DFT results

At the r2SCAN+rVV10 level, KSbI4 (C2/m, monoclinic) shows a formation energy of -0.77 eV atom⁻¹.
At the PBEsol level, GaAlNi3V (P4mm, tetragonal) shows a formation energy of -0.40 eV atom⁻¹.
At the r²SCAN level, Pt3Ni4Mo (I4/mmm, tetragonal) shows a formation energy of -0.11 eV atom⁻¹.
According to r²SCAN, InRh2Ba2 (Immm, orthorhombic) has a formation energy of -0.39 eV atom⁻¹.
According to r²SCAN, Ti3TaC4 (Pm-3m) has a formation energy of -0.96 eV atom⁻¹.
According to AM05, KBrF6 (R-3m, rhombohedral) has a formation energy of -1.58 eV atom⁻¹.
At the r²SCAN level, Sc2Sr3O6 (I4/mmm, tetragonal) shows a formation energy of -3.37 eV atom⁻¹.
According to HSE06+D3(BJ), PtHf2Se6 (P-3m1, trigonal) has a formation energy of -1.17 eV atom⁻¹.
At the OFR2 level, Sn2MgSe2Te (Fmm2, orthorhombic) shows a formation energy of -0.58 eV atom⁻¹.
At the PBEsol+D3 level, Al8P7As (Fmm2, orthorhombic) (remark: doubtful: it includes the strain energy of another functional's geometry) shows a formation energy of -0.55 eV atom⁻¹.
According to LDA, GaBP2 (P3m1) (remark: doubtful: it includes the strain energy of another functional's geometry) has a formation energy of -0.12 eV atom⁻¹.
At the rVV10 level, Sb2Se2S (R-3m, rhombohedral) shows a formation energy of -0.27 eV atom⁻¹.
According to r²SCAN, TiBa7N6 (Pbcn, orthorhombic) has a formation energy of -0.88 eV atom⁻¹.
According to r2SCAN-L, Al2B2AsP3 (Pm) has a formation energy of -0.32 eV atom⁻¹.
According to r²SCAN, Ni12CaB6 (R-3m, rhombohedral) has a formation energy of -0.36 eV atom⁻¹.
According to PBEsol, Sn4AuPt2 (R-3m, rhombohedral) has a formation energy of -0.45 eV atom⁻¹.
According to r2SCAN+U+rVV10, TcCu2CsCl8 (C2/m, monoclinic) has a formation energy of -1.07 eV atom⁻¹.
At the vdW-DF-cx level, V2PdN (P63/mmc) (remark: doubtful: it includes the strain energy of another functional's geometry) shows a formation energy of -0.95 eV atom⁻¹.
According to r²SCAN, Hf3Pd2CuAl3 (P-62m) has a formation energy of -0.64 eV atom⁻¹.
According to r²SCAN, V3FeS6 (P6322, hexagonal) has a formation energy of -1.01 eV atom⁻¹.
According to r²SCAN, Al3In3P5Sb (P3m1, trigonal) has a formation energy of -0.42 eV atom⁻¹.
At the PET-OMat-S (machine-learned potential) level, Mn5Fe4Rh (P4/mmm) shows a formation energy of 0.04 eV atom⁻¹.
According to r2SCAN+rVV10, AcTlGeS4 (P21/m, monoclinic) has a formation energy of -1.26 eV atom⁻¹.
At the PBEsol level, D022 Pd3Nb shows a formation energy of -0.47 eV atom⁻¹.
According to r²SCAN, PbLi2Te2 (P-3m1, trigonal) has a formation energy of -0.90 eV atom⁻¹.
At the PET-OMAD-S (machine-learned potential) level, Mg2AuAg (Fm-3m) (started as Fm-3m) shows a formation energy of -0.44 eV atom⁻¹.
According to r²SCAN, SnGa2Au8 (C2/m, monoclinic) has a formation energy of -0.07 eV atom⁻¹.
At the GAM level, Rh4NiAu (P4/mmm) shows a formation energy of 0.11 eV atom⁻¹.
At the r²SCAN level, CaThB2O6 (R-3, rhombohedral) shows a formation energy of -3.26 eV atom⁻¹.
At the optB86b-vdW level, Sc2Te3 (C2/m, monoclinic) shows a formation energy of -1.23 eV atom⁻¹.
According to HSE06, V2CuSi (P4/mmm) has a formation energy of -0.32 eV atom⁻¹.
At the HSE06, corrected for spin-orbit coupling level, marcasite-type OsAs2 shows a formation energy of -0.36 eV atom⁻¹.